Computed values

rock salt TiB by DFT-PBE -> calculated Eg 0.00 eV [measured: TiB (Pnma): band gap = 0 eV (a metal, no gap)]
Ba2In6Se11 (P1) by DFT-HSE06 -> calculated Eg 1.96 eV
Mg4Pt5ZnGe5 (I-4m2) by DFT-r2SCAN -> ρ_calc 9.16 g/cm^3, energy above the convex hull of competing phases 36 meV/atom, cohesive energy of the solid 4.31 eV atom⁻¹, electronic DOS g(EF) 0.42 per eV per atom
K9Au (P63/m) by DFT-r2SCAN -> ρ_calc 1.26 g/cm^3, cohesive energy of the solid 1.09 eV atom⁻¹
PbS (C2/m, #12) by DFT-r2SCAN -> CBM effective mass 0.37 m_0 [measured: PbS (halite, Fm-3m): electron mass = 0.16 m_e]
GaScAl2N4 (R-3m, #166) by PBEsol on HSE06 bands + spin-orbit coupling -> orientation-averaged electron mobility at 300 K 203.2 cm²/Vs, electron mobility (⊥ c, 300 K) 219.1 cm²/Vs, electron mobility along the c axis at 300 K 171.4 cm²/Vs, one-third of the trace of the hole mobility tensor at 300 K 100.6 cm²/Vs, μh,ab (300 K) 34.06 cm²/Vs, c-axis μp at 300 K 233.7 cm²/Vs
γ-ZrH by phonons alone in r²SCAN, at 300 K -> electronic mean free path ℓ at T = 300 K calculated with r²SCAN 6.0 nm
FeTiReO7 (R3) by r²SCAN+U -> net magnetization 0.00 μB per atom
SrPt2Si2 (P4/nmm) by r²SCAN+rVV10, from the optical spectrum -> plasma frequency ωp of the free electrons 4.93 eV
BaZnH4 (P21/m) by DFT-r2SCAN -> ΔHf -0.42 eV atom⁻¹
hcp Hf (P63/mmc, #194), at p = 3 GPa by DFT (LDA) -> DOS within ~0.2 eV of EF 0.799 states/eV per atom, mean Fermi velocity ⟨vF⟩ 3.404 10⁵ m/s
Rb2AuNbS4 (P21/m, #11) by r²SCAN+rVV10 -> calculated Eg 1.88 eV